First-principles data

With revTPSS, we obtain for GaAlN2 [P4/nmm, #129] an atomic volume of 8.9 Å3/atom.
Calculations on Y2NiPdC [P4/mmm, #123] with r2SCAN yield an atomic volume of 17.8 Å3/atom.
With r2SCAN+rVV10, we obtain for LaBiS3 [P2_1/c, #14] an atomic volume of 26.0 Å3/atom.
With PET-OMat-S (machine-learned potential), we obtain for Pt2In [P6_3/mmc, #194] (P = 10 GPa) an atomic volume of 16.5 Å3/atom.
With r2SCAN, we obtain for MgAl2ZrN4 [R-3m, #166] an atomic volume of 11.2 Å3/atom.
Calculations on V4W3Al [Pmmm, #47] with r2SCAN yield an atomic volume of 14.4 Å3/atom.
With r2SCAN+rVV10, we obtain for a random substitutional alloy of (BixLa1−x)2S3 (x = 0.979) [Pnma, #62] an atomic volume of 25.1 Å3/atom.
With r2SCAN, we obtain for Ca2TaPbO6 [R3] an atomic volume of 14.1 Å3/atom.